Computed values

compound & symmetry & system & functional & result \\
\hline
cinnabar-type HgSe & - & electrons in the conduction band & HSE06 + spin-orbit coupling & maximum PF/τ at 300 K 3.6 ×10¹⁰ W/(m K² s); maximum PF/τ at 600 K 14 ×10¹⁰ W/(m K² s); maximum PF/τ at 900 K 30 ×10¹⁰ W/(m K² s) \\
NaTlNbCl6 & P-31c & - & r2SCAN+rVV10 & m_e* 1.80 m0 \\